Computed values

| Compound | Functional | Remark | Scalar pressure P [GPa] |
|---|---|---|---|
| glassy H<sub>9</sub>Si<sub>91</sub> (density 2.364 g/cm³) | r2SCAN+rVV10 | a learned potential made the glass | 3.6 |
| glassy C<sub>5</sub>N<sub>36</sub>Si<sub>59</sub> (density 2.618 g/cm³) | r2SCAN+rVV10 | a learned potential made the glass | -3.8 |
| glassy C<sub>7</sub>H<sub>5</sub>Si<sub>88</sub> (density 2.243 g/cm³) | r2SCAN+rVV10 | a learned potential made the glass | -1.0 |
| glassy H<sub>19</sub>Si<sub>81</sub> (density 2.291 g/cm³) | r2SCAN+rVV10 | a learned potential made the glass | 4.5 |
| amorphous C70Si24H6 at 2.014 g/cm³ | r2SCAN+rVV10 | a learned potential made the glass | -2.9 |